First-principles data

Li6GeI8 (Fm-3m) / r2SCAN+rVV10 / average atomic basin volume of lithium from Bader analysis: 4.2 Å3 / average atomic basin volume of germanium from Bader analysis: 18.9 Å3 / average atomic basin volume of iodine from Bader analysis: 47.8 Å3
Cs2PtTeSe (Imm2) / r2SCAN+rVV10 / average atomic basin volume of cesium from Bader analysis: 37.1 Å3 / average atomic basin volume of platinum from Bader analysis: 27.1 Å3 / average atomic basin volume of tellurium from Bader analysis: 38.5 Å3 / average atomic basin volume of selenium from Bader analysis: 32.7 Å3
SnCl4·5H2O (C2/c) / r2SCAN+rVV10 / average atomic basin volume of tin from Bader analysis: 11.6 Å3 / average atomic basin volume of oxygen from Bader analysis: 16.7 Å3 / average atomic basin volume of hydrogen from Bader analysis: 1.8 Å3 / average atomic basin volume of chlorine from Bader analysis: 32.2 Å3
Hf4GaGe7 (I-4m2) / r2SCAN meta-GGA / average atomic basin volume of hafnium from Bader analysis: 14.3 Å3 / average atomic basin volume of gallium from Bader analysis: 16.7 Å3 / average atomic basin volume of germanium from Bader analysis: 19.7 Å3
Cs2Cu3ZrF12 (R-3m) / r2SCAN+U / average atomic basin volume of cesium from Bader analysis: 37.9 Å3 / average atomic basin volume of copper from Bader analysis: 9.0 Å3 / average atomic basin volume of zirconium from Bader analysis: 9.8 Å3 / average atomic basin volume of fluorine from Bader analysis: 15.3 Å3
Sc5Pd2Au (I4/mcm) / r2SCAN meta-GGA / average atomic basin volume of scandium from Bader analysis: 12.9 Å3 / average atomic basin volume of palladium from Bader analysis: 28.6 Å3 / average atomic basin volume of gold from Bader analysis: 37.7 Å3
Ca2Au2InGa3 (Cm) / r2SCAN meta-GGA / average atomic basin volume of calcium from Bader analysis: 13.8 Å3 / average atomic basin volume of gold from Bader analysis: 27.1 Å3 / average atomic basin volume of indium from Bader analysis: 24.2 Å3 / average atomic basin volume of gallium from Bader analysis: 19.6 Å3
CdReO4Cl (C2/m) / r2SCAN meta-GGA / average atomic basin volume of cadmium from Bader analysis: 15.3 Å3 / average atomic basin volume of rhenium from Bader analysis: 12.3 Å3 / average atomic basin volume of oxygen from Bader analysis: 18.1 Å3 / average atomic basin volume of chlorine from Bader analysis: 34.1 Å3
TlZrF5 (P21/c) / r2SCAN meta-GGA / average atomic basin volume of thallium from Bader analysis: 29.2 Å3 / average atomic basin volume of zirconium from Bader analysis: 9.2 Å3 / average atomic basin volume of fluorine from Bader analysis: 13.3 Å3
Ca3AgAl3Ge2 (P-62m) / r2SCAN meta-GGA / average atomic basin volume of calcium from Bader analysis: 13.8 Å3 / average atomic basin volume of silver from Bader analysis: 30.1 Å3 / average atomic basin volume of aluminum from Bader analysis: 16.5 Å3 / average atomic basin volume of germanium from Bader analysis: 34.0 Å3
MnF2 (Pa-3) / r2SCAN+U / average atomic basin volume of manganese from Bader analysis: 10.1 Å3 / average atomic basin volume of fluorine from Bader analysis: 13.0 Å3
PbZnF6 (R-3) / r2SCAN meta-GGA / average atomic basin volume of lead from Bader analysis: 13.0 Å3 / average atomic basin volume of zinc from Bader analysis: 8.4 Å3 / average atomic basin volume of fluorine from Bader analysis: 14.9 Å3
C22H20Ag2F6N4O6S2 (P-1) / r2SCAN+rVV10 / average atomic basin volume of silver from Bader analysis: 21.2 Å3 / average atomic basin volume of carbon from Bader analysis: 8.9 Å3 / average atomic basin volume of oxygen from Bader analysis: 16.9 Å3 / average atomic basin volume of nitrogen from Bader analysis: 14.7 Å3 / average atomic basin volume of hydrogen from Bader analysis: 5.9 Å3 / average atomic basin volume of sulfur from Bader analysis: 4.9 Å3
CaAuGa (Pnma) / r2SCAN meta-GGA / average atomic basin volume of calcium from Bader analysis: 13.8 Å3 / average atomic basin volume of gold from Bader analysis: 30.2 Å3 / average atomic basin volume of gallium from Bader analysis: 19.6 Å3
SeF (P1) / r2SCAN+rVV10 / average atomic basin volume of selenium from Bader analysis: 25.4 Å3 / average atomic basin volume of fluorine from Bader analysis: 15.3 Å3
Tl2AsOF5 (I4mm) / r2SCAN+rVV10 / average atomic basin volume of thallium from Bader analysis: 27.6 Å3 / average atomic basin volume of arsenic from Bader analysis: 5.5 Å3 / average atomic basin volume of oxygen from Bader analysis: 15.6 Å3 / average atomic basin volume of fluorine from Bader analysis: 14.1 Å3